Simulation summary

N12-SX run on Mg3Cd (Pm-3m, no. 221) (remark: doubtful) finished: average vF = 11.97 10⁵ m/s
LAK run on Sc2ZrPd (P4/mmm, no. 123), -0.5% biaxial strain in the (001) plane finished: average vF = 3.061 10⁵ m/s